Simulation summary

r2SCAN+rVV10 run on KYCuBr5 (space group C2/c) finished: EFG tensor eigenvalue V_zz for Cu = -0.88 ×10²¹ V/m², asymmetry parameter of the electric field gradient at Cu = 0.25, magnitude of e²qQ/h at the Cu site = 4.68 MHz, highest ν_NQR(Cu) = 2.36 MHz
DFT (r2SCAN) run on AlLa2Zn5 (space group Cmcm, no. 63) finished: EFG tensor eigenvalue V_zz for Al = 0.51 ×10²¹ V/m², asymmetry parameter of the electric field gradient at Al = 0.29, magnitude of e²qQ/h at the Al site = 1.80 MHz, highest ν_NQR(Al) = 0.531 MHz
DFT (r2SCAN) run on V10Ga6N (space group P-31m) finished: EFG tensor eigenvalue V_zz for Ga = -6.87 ×10²¹ V/m², asymmetry parameter of the electric field gradient at Ga = 0.74, magnitude of e²qQ/h at the Ga site = 28.4 MHz, highest ν_NQR(Ga) = 15.4 MHz, EFG tensor eigenvalue V_zz for N = -0.14 ×10²¹ V/m², asymmetry parameter of the electric field gradient at N = 0.00
DFT (r2SCAN) run on RuSi3Y (space group I4mm, no. 107) finished: EFG tensor eigenvalue V_zz for Y = 2.06 ×10²¹ V/m², asymmetry parameter of the electric field gradient at Y = 0.00, EFG tensor eigenvalue V_zz for Ru = -2.63 ×10²¹ V/m², asymmetry parameter of the electric field gradient at Ru = 0.00, magnitude of e²qQ/h at the Ru site = 29.2 MHz, highest ν_NQR(Ru) = 8.76 MHz
DFT (r2SCAN) run on PdPt5Sb2 (space group Pbam, no. 55) finished: EFG tensor eigenvalue V_zz for Pd = -10.4 ×10²¹ V/m², asymmetry parameter of the electric field gradient at Pd = 0.27, magnitude of e²qQ/h at the Pd site = 166 MHz, highest ν_NQR(Pd) = 49.1 MHz, EFG tensor eigenvalue V_zz for Sb = -7.85 ×10²¹ V/m², asymmetry parameter of the electric field gradient at Sb = 0.58
DFT (r2SCAN) run on Mo4NbW (space group C2/m, no. 12) finished: EFG tensor eigenvalue V_zz for Nb = 1.04 ×10²¹ V/m², asymmetry parameter of the electric field gradient at Nb = 0.51, magnitude of e²qQ/h at the Nb site = 8.04 MHz, highest ν_NQR(Nb) = 1.31 MHz, EFG tensor eigenvalue V_zz for W = -4.17 ×10²¹ V/m², asymmetry parameter of the electric field gradient at W = 0.40
DFT (r2SCAN) run on BiCuS3Sr (space group Pnma, no. 62) finished: EFG tensor eigenvalue V_zz for Sr = 2.01 ×10²¹ V/m², asymmetry parameter of the electric field gradient at Sr = 0.21, magnitude of e²qQ/h at the Sr site = 14.8 MHz, highest ν_NQR(Sr) = 2.46 MHz, EFG tensor eigenvalue V_zz for Bi = -28.0 ×10²¹ V/m², asymmetry parameter of the electric field gradient at Bi = 0.20
r2SCAN+rVV10 run on AsBiKRbZn2 (space group P3m1, no. 156) finished: EFG tensor eigenvalue V_zz for Rb = -3.22 ×10²¹ V/m², asymmetry parameter of the electric field gradient at Rb = 0.00, magnitude of e²qQ/h at the Rb site = 10.4 MHz, highest ν_NQR(Rb) = 5.20 MHz, EFG tensor eigenvalue V_zz for K = -0.72 ×10²¹ V/m², asymmetry parameter of the electric field gradient at K = 0.00
DFT (r2SCAN) run on CGaTi2V (space group P4/mmm, no. 123) finished: EFG tensor eigenvalue V_zz for Ti = -12.1 ×10²¹ V/m², asymmetry parameter of the electric field gradient at Ti = 0.12, magnitude of e²qQ/h at the Ti site = 72.4 MHz, highest ν_NQR(Ti) = 15.5 MHz, EFG tensor eigenvalue V_zz for V = -14.3 ×10²¹ V/m², asymmetry parameter of the electric field gradient at V = 0.00
DFT (r2SCAN) run on BBi2Ti4 (space group I4/m, no. 87) finished: EFG tensor eigenvalue V_zz for B = 0.32 ×10²¹ V/m², asymmetry parameter of the electric field gradient at B = 0.15, magnitude of e²qQ/h at the B site = 0.316 MHz, highest ν_NQR(B) = 0.159 MHz, EFG tensor eigenvalue V_zz for Bi = -19.0 ×10²¹ V/m², asymmetry parameter of the electric field gradient at Bi = 0.51
DFT (r2SCAN) run on Mg2S3Y (space group P-3m1, no. 164) finished: EFG tensor eigenvalue V_zz for Y = -1.77 ×10²¹ V/m², asymmetry parameter of the electric field gradient at Y = 0.00, EFG tensor eigenvalue V_zz for Mg = 0.07 ×10²¹ V/m², asymmetry parameter of the electric field gradient at Mg = 0.00, magnitude of e²qQ/h at the Mg site = 0.343 MHz, highest ν_NQR(Mg) = 0.103 MHz
DFT (r2SCAN) run on Cu2Pd4Pt3 (space group C2/m, no. 12) finished: EFG tensor eigenvalue V_zz for Cu = 0.39 ×10²¹ V/m², magnitude of e²qQ/h at the Cu site = 2.07 MHz, highest ν_NQR(Cu) = 1.04 MHz
r2SCAN+rVV10 run on Cs4Sb2Zn (space group R-3m, no. 166) finished: EFG tensor eigenvalue V_zz for Zn = -14.3 ×10²¹ V/m², asymmetry parameter of the electric field gradient at Zn = 0.00, magnitude of e²qQ/h at the Zn site = 42.0 MHz, highest ν_NQR(Zn) = 12.6 MHz, EFG tensor eigenvalue V_zz for Sb = 10.3 ×10²¹ V/m², asymmetry parameter of the electric field gradient at Sb = 0.00
r2SCAN+U run on AgCuO2 (space group P6_3/mmc, no. 194) finished: EFG tensor eigenvalue V_zz for Ag = -17.7 ×10²¹ V/m², asymmetry parameter of the electric field gradient at Ag = 0.00, EFG tensor eigenvalue V_zz for Cu = 0.56 ×10²¹ V/m², asymmetry parameter of the electric field gradient at Cu = 0.00, magnitude of e²qQ/h at the Cu site = 2.99 MHz, highest ν_NQR(Cu) = 1.49 MHz
DFT (r2SCAN) run on AgBaGe3Sr (space group Fmmm, no. 69) finished: EFG tensor eigenvalue V_zz for Ba = 3.53 ×10²¹ V/m², asymmetry parameter of the electric field gradient at Ba = 0.14, magnitude of e²qQ/h at the Ba site = 20.1 MHz, highest ν_NQR(Ba) = 10.1 MHz, EFG tensor eigenvalue V_zz for Sr = 0.25 ×10²¹ V/m², asymmetry parameter of the electric field gradient at Sr = 0.46
DFT (r2SCAN) run on Rh3ZnGa2 (space group P-3m1) finished: EFG tensor eigenvalue V_zz for Zn = -0.45 ×10²¹ V/m², asymmetry parameter of the electric field gradient at Zn = 0.00, magnitude of e²qQ/h at the Zn site = 1.34 MHz, highest ν_NQR(Zn) = 0.402 MHz, EFG tensor eigenvalue V_zz for Ga = 0.52 ×10²¹ V/m², asymmetry parameter of the electric field gradient at Ga = 0.00